| Crystal | Symmetry | Case | Functional | Remark | Result |
|---|---|---|---|---|---|
| beta-silicon carbide | - | point defect Ni_i | HSE06 | further charges may be stable | ZPL (e⁻ capture at q = +1) 1.57 eV; lattice relaxation energy for electron capture by the +1 charge state 0.32 eV; mean energy of the phonons coupled to electron capture by a center of charge +1 94 meV; lower limit of the Huang-Rhys parameter for electron capture at q = +1 3.4; classical barrier for electron capture by multiphonon emission at a center of charge +1 1.22 eV; E_em (radiative e⁻ capture, initial charge +1) 1.25 eV |
| Hf4CN3 | R-3m | - | r2SCAN | - | calculated E_g^SOC 0.00 eV |
| Zr3GeP | Cmcm | - | r2SCAN | - | reflectance at 450 nm 45 %; reflectance at 550 nm 46 %; reflectance at 633 nm 52 %; reflectance at 650 nm 52 % |
| Pb9TiO11 | P4 | - | r2SCAN+rVV10 | - | density 9.11 g/cc; signed distance to the hull of all other phases (positive above) 64 meV per atom; atomization energy per atom 4.58 eV/atom |
| FeRhO2(SO4) | C2 | - | r2SCAN+U+rVV10 | - | density 4.29 g/cc; signed distance to the hull of all other phases (positive above) 144 meV per atom |
| Fr2Cu3SnF12 | R-3m | - | r2SCAN | - | N_v at 300 K 2e+20 cm⁻³; energy offset ΔE to the next same-spin valence band 0.13 eV; ΔE to VB top of opposite spin 0.08 eV |
| monoclinic Cr1 O6 P2 | C2/c | - | r2SCAN+U | - | minimum P–O interatomic distance 1.48 Å; minimum Cr–O interatomic distance 2.03 Å |
| orthorhombic Ag1 Al3 | Pmmm | - | HSE06 | - | cell volume per atom 17 A^3/atom |
| Ca2Sn3O8 | C2/m | at 15 GPa | r2SCAN | - | min. optical phonon freq. at Γ (imag. as negative) 116.0 cm^-1; average electronic part of the relative permittivity 3.441; polarization-averaged long-wavelength refractive index 1.855 |
| monoclinic Ho1 La2 Rb3 Te6 | C2/m | - | r2SCAN+rVV10 | - | minimum Ho–Te interatomic distance 3.10 Å; minimum La–Te interatomic distance 3.23 Å; minimum Rb–Te interatomic distance 3.61 Å |
| monoclinic Br4 Ce1 F2 K2 | C2/m | - | r2SCAN+rVV10 | - | average atomic basin volume of potassium from Bader analysis 22.2 Å³; average atomic basin volume of cerium from Bader analysis 17.7 Å³; average atomic basin volume of bromine from Bader analysis 38.7 Å³; average atomic basin volume of fluorine from Bader analysis 17.9 Å³ |
| monoclinic Ag2 Cd1 S1 Se3 Si1 | Cm | +2% (001) biaxial strain, out-of-plane dimension fixed | PBEsol | - | min. optical phonon freq. at Γ (imag. as negative) 33.69 cm^-1 |
| La3ScO6 | R-3 | - | r2SCAN | - | single-axis rms displacement u_rms (La, 298 K) 0.072 Å; single-axis rms displacement u_rms (Sc, 298 K) 0.073 Å; single-axis rms displacement u_rms (O, 298 K) 0.088 Å |
| monoclinic Ca1 Cd1 S3 Sr1 | C2/c | - | PBEsol | - | m_e* 0.26 mₑ |
| triclinic Ca2V2O7(101) grown on orthorhombic ZnSiN2(010) | - | - | r2SCAN+rVV10 | - | interface separation energy 1.28 J m-2; d_min (film–substrate) 1.68 Å; interface dipole Δ -0.605 eV |
| orthorhombic Ag2 Ni1 Pd4 | Cmmm | - | r2SCAN | - | minimum Ni–Pd interatomic distance 2.57 Å; nearest-neighbour Ag–Ag distance 2.77 Å; nearest-neighbour Pd–Pd distance 2.77 Å |